Simulation summary

formula  symmetry  theory  result
orthorhombic InMnY  Pnma  DFT-r2SCAN  volume of the conventional unit cell 282.1 Å³; number of formula units Z 4; volume per atom 23.51 Å³
tetragonal Ag₂GaInTe₄  I4̄  DFT-PBEsol  cell volume V 502.3 Å³; number of formula units Z 2
monoclinic Pt₃Rh₃V₂  Pm  DFT-r2SCAN  volume of the conventional unit cell (Z = 1) 112.2 Å³
tetragonal Cu₂HfRh₄Zr₅  I4mm  HISS  cell volume (24 atoms) 416.7 Å³
Na2Ga2OSe3  C2  HISS  unit cell volume (Z = 2) 355.4 Å³
monoclinic CrF₂O  C2/c  DFT-r2SCAN  unit cell volume (Z = 4) 180.6 Å³
orthorhombic O₆Ru₂Ta  Cmmm  DFT-r2SCAN  unit cell volume 396.4 Å³; number of atoms in the cell 36
tetragonal Ba₃Cl₂In₂O₅  I4/mmm  DFT-r2SCAN  unit cell volume (Z = 2) 454.7 Å³